Formula & Symmetry & System & Theory & Remark & Result \\
\hline
full-Heusler VCo2Ga & - & aluminum dopant on a cobalt site (Al_Co), 1 in 16 & PBEsol+DMFT & - & largest lasting moment of a d shell in the paramagnet 0.648 μB; largest instantaneous moment of a d shell 1.843 μB \\
MgPt4Pd4 & I4/mmm & - & PBEsol+DMFT & - & largest lasting moment of a d shell in the paramagnet 0.053 μB; largest instantaneous moment of a d shell 0.707 μB; mass enhancement of the quasiparticles 1.039 \\
L12 CrPd3 & Pm-3m & - & PBEsol+DMFT & not the ground state & largest lasting moment of a d shell in the paramagnet 4.288 μB; largest instantaneous moment of a d shell 4.383 μB \\
MnIrCoAl & F-43m & (110)-oriented surface, 4.1 Å film & PBEsol+DMFT & - & largest lasting moment of a d shell in the paramagnet 3.488 μB; largest instantaneous moment of a d shell 3.667 μB \\
TiWMoCo & Imm2 & - & PBEsol+DMFT & - & largest lasting moment of a d shell in the paramagnet 0.477 μB; largest instantaneous moment of a d shell 1.728 μB; mass enhancement of the quasiparticles 1.422 \\
γ′-Ni3Al & Pm-3m & +0.8% biaxial strain in the (001) plane & PBEsol+DMFT & - & largest lasting moment of a d shell in the paramagnet 0.157 μB; largest instantaneous moment of a d shell 1.004 μB; mass enhancement of the quasiparticles 1.668 \\
Fe2Ni7 & P-62m & - & PBEsol+DMFT & - & largest lasting moment of a d shell in the paramagnet 2.412 μB; largest instantaneous moment of a d shell 2.684 μB \\
Fe2Pd5 & C2/c & -1.6% uniaxial strain along [010] & PBEsol+DMFT & - & largest lasting moment of a d shell in the paramagnet 2.935 μB; largest instantaneous moment of a d shell 3.051 μB \\
Pd3Zn & Pmmm & - & PBEsol+DMFT & - & largest lasting moment of a d shell in the paramagnet 0.028 μB; largest instantaneous moment of a d shell 0.614 μB; mass enhancement of the quasiparticles 1.045 \\
Ca2NiP & Amm2 & - & PBEsol+DMFT & - & largest lasting moment of a d shell in the paramagnet 0.051 μB; largest instantaneous moment of a d shell 0.882 μB; mass enhancement of the quasiparticles 1.062 \\
Os4Ni5 & I4/mmm & - & PBEsol+DMFT & - & largest lasting moment of a d shell in the paramagnet 0.151 μB; largest instantaneous moment of a d shell 1.066 μB; mass enhancement of the quasiparticles 1.313 \\
Fe9AlZn2 & P-3m1 & - & PBEsol+DMFT & - & largest lasting moment of a d shell in the paramagnet 1.836 μB; largest instantaneous moment of a d shell 2.348 μB \\
Ni6InGaN & F-43m & - & PBEsol+DMFT & - & largest lasting moment of a d shell in the paramagnet 0.073 μB; largest instantaneous moment of a d shell 1.031 μB; mass enhancement of the quasiparticles 1.441 \\
MgNiC2 & P4/nmm & - & PBEsol+DMFT & - & largest lasting moment of a d shell in the paramagnet 0.025 μB; largest instantaneous moment of a d shell 1.003 μB; mass enhancement of the quasiparticles 1.182 \\
Y2Ru6Al3B & P-6m2 & - & PBEsol+DMFT & - & largest lasting moment of a d shell in the paramagnet 0.224 μB; largest instantaneous moment of a d shell 1.500 μB; mass enhancement of the quasiparticles 1.278 \\
FeCd2 & Cmcm & on the lattice of FeZn2 & PBEsol+DMFT & - & largest lasting moment of a d shell in the paramagnet 1.545 μB; largest instantaneous moment of a d shell 2.125 μB; mass enhancement of the quasiparticles 3.589 \\
SrPdP & I41md & - & PBEsol+DMFT & - & largest lasting moment of a d shell in the paramagnet 0.025 μB; largest instantaneous moment of a d shell 0.666 μB; mass enhancement of the quasiparticles 1.017 \\
Co5In3 & Im-3m & - & PBEsol+DMFT & - & largest lasting moment of a d shell in the paramagnet 1.834 μB; largest instantaneous moment of a d shell 1.969 μB \\
BaCoO2 & Cmme & +1.5% biaxial strain in the (010) plane & PBEsol+DMFT & - & largest lasting moment of a d shell in the paramagnet 2.867 μB; largest instantaneous moment of a d shell 2.894 μB \\
ScFeAl2 & P4/mmm & (110) surface, 4.1 Å film & PBEsol+DMFT & - & largest lasting moment of a d shell in the paramagnet 1.999 μB; largest instantaneous moment of a d shell 2.368 μB \\
HfNi2Si2 & I4/mmm & - & PBEsol+DMFT & - & largest lasting moment of a d shell in the paramagnet 0.037 μB; largest instantaneous moment of a d shell 0.962 μB; mass enhancement of the quasiparticles 1.133 \\
VTe3 & Cmcm & at 1 GPa & PBEsol+DMFT & - & largest lasting moment of a d shell in the paramagnet 0.284 μB; largest instantaneous moment of a d shell 1.938 μB; mass enhancement of the quasiparticles 1.208 \\
La2Pd2O5 & P42/m & - & PBEsol+DMFT & - & largest lasting moment of a d shell in the paramagnet 0.000 μB; largest instantaneous moment of a d shell 0.872 μB \\
Y2ScNi9 & R-3m & at 3 GPa & PBEsol+DMFT & - & largest lasting moment of a d shell in the paramagnet 0.124 μB; largest instantaneous moment of a d shell 1.016 μB; mass enhancement of the quasiparticles 1.522 \\
beta′-TaRu & - & - & PBEsol+DMFT & - & largest lasting moment of a d shell in the paramagnet 0.098 μB; largest instantaneous moment of a d shell 1.500 μB; mass enhancement of the quasiparticles 1.079 \\
InGeCrF6 & P3 & -1.5% uniaxial strain along [11-20] & PBEsol+DMFT & - & largest lasting moment of a d shell in the paramagnet 2.957 μB; largest instantaneous moment of a d shell 3.039 μB \\
NiBi4 & P4/nbm & - & PBEsol+DMFT & - & largest lasting moment of a d shell in the paramagnet 0.047 μB; largest instantaneous moment of a d shell 0.981 μB; mass enhancement of the quasiparticles 1.105 \\
FeNi2Ag & P4/mmm & on the lattice of FePd2Ag & PBEsol+DMFT & - & largest lasting moment of a d shell in the paramagnet 2.592 μB; largest instantaneous moment of a d shell 2.794 μB \\
V3Te4 & C2/m & - & PBEsol+DMFT & - & largest lasting moment of a d shell in the paramagnet 2.335 μB; largest instantaneous moment of a d shell 2.762 μB \\
MoInO4 & P21/c & - & PBEsol+DMFT & - & largest lasting moment of a d shell in the paramagnet 0.543 μB; largest instantaneous moment of a d shell 1.645 μB; mass enhancement of the quasiparticles 1.642 \\
Pd3Pt3Ge8 & P2/m & P2/m order with 100% unlike pairs & PBEsol+DMFT & - & largest lasting moment of a d shell in the paramagnet 0.010 μB; largest instantaneous moment of a d shell 0.783 μB; mass enhancement of the quasiparticles 1.006 \\
Rh3Al & P63/mmc & - & PBEsol+DMFT & - & largest lasting moment of a d shell in the paramagnet 0.066 μB; largest instantaneous moment of a d shell 1.239 μB; mass enhancement of the quasiparticles 1.150 \\